[DFT (r2SCAN)] CuCo4GaS8 in F-43m, (110) surface, ending in half a plane of S over CuCo2GaS4, from the bulk band edges: surface ionization energy = 6.23 eV
[DFT-LDA] tetragonal silicon diselenide in P-4m2, two-dimensional (2D) nanosheet, 3-layer slab: surface ionization energy = 4.60 eV
[DFT (r2SCAN)] tetragonal KGaTe2 in I4/mcm, (110) facet: surface ionization energy = 3.30 eV
[hybrid DFT (HSE06)] orthorhombic PdP2O6 in Pmna, (001) facet, terminated by a half layer of O, with 2 O and PdP2 beneath, from the bulk band edges: surface ionization energy = 9.38 eV
[r²SCAN+SOC] Si4CGe3 in I-42m, (100) surface, 7.9 Å film: surface ionization energy = 4.90 eV
[DFT (r2SCAN)] α-gallium oxide, (10-11) facet, O-terminated, with Ga beneath, from the bulk band edges: surface ionization energy = 8.35 eV
[r²SCAN+rVV10] BaHf2SnS6 in Pmc21, (010) surface: surface ionization energy = 5.73 eV
[DFT (r2SCAN)] WMoS4, neutral Mo monovacancy (V_Mo) in a sheet, 24 atoms per supercell: ionization potential = 5.95 eV
[r²SCAN+rVV10] monoclinic K3BSe3 in P21/m, (001) facet: surface ionization energy = 3.60 eV
[r²SCAN+rVV10] monoclinic RbIn3S5 in P2/m, (101) facet, terminated by a half layer of Rb, with Rb and S beneath, from the bulk band edges: surface ionization energy = 4.65 eV
[HISS] α-tellurium dioxide in P41212, (101) facet, thickness t = 4.1 Å: surface ionization energy = 6.91 eV
[r²SCAN+rVV10] rhombohedral SbI3 in R-3, (10-14) surface, ending in I (out of SbI2) over half a plane of I, SbI (out of SbI2) and SbI2, from the bulk band edges: surface ionization energy = 6.21 eV
[DFT (r2SCAN)] Cu2In2Se3S in C2, (110) surface, ending in S over In, from the bulk band edges: surface ionization energy = 5.30 eV
[PBEsol+D3(BJ)] alpha-tin in Fd-3m, (311) facet, d_slab = 5.9 Å, hydrogen termination: surface ionization energy = 5.02 eV
[r²SCAN+U] Tutton salt Rb2Ni(SeO4)2·6H2O, (10-2) facet, terminated by a half layer of H, with a half layer of H and H beneath, from the bulk band edges: surface ionization energy = 6.44 eV
[PBE0@PBE] MgBeSe2 in P3m1, (11-20) surface, 9.7 Å film: surface ionization energy = 6.80 eV
[hybrid DFT (HSE06)] orthorhombic Ba5Nb2O10 in Cmc21, (010) facet, O-terminated, with 2 Ba and O beneath, from the bulk band edges: surface ionization energy = 4.37 eV
[hybrid DFT (HSE06)] monoclinic hafnium disulfide in P21/m, (101) facet, S-terminated, with S and Hf beneath, from the bulk band edges: surface ionization energy = 6.99 eV
[hybrid DFT (HSE06)] Ba2ZnF6 in I4/mmm, (116) surface, ending in F over half a plane of F and Ba, from the bulk band edges: surface ionization energy = 8.40 eV
[hybrid DFT (HSE06)] tetragonal BaSr3Ti4O12 in P4/mmm, (101) facet, terminated by a half layer of SrO, with TiO2, SrO, TiO2 and BaO beneath, from the bulk band edges: surface ionization energy = 5.71 eV
[r²SCAN+rVV10] SrCaSeS in R3m, (10-17) surface, ending in half a plane of Ca over S, from the bulk band edges: surface ionization energy = 4.51 eV
[hybrid DFT (HSE06)] tetragonal barium calcium tungstate in I4/m, (110) facet, O-terminated, with 2 Ba beneath, from the bulk band edges: surface ionization energy = 5.16 eV
[hybrid DFT (HSE06)] monoclinic Ga2Al2NP3 in Cm, (010) facet, thickness t = 9.1 Å: surface ionization energy = 5.85 eV
[DFT (r2SCAN)] Na5Cl4Br in C2/m, (010) surface, 6.0 Å film: surface ionization energy = 6.20 eV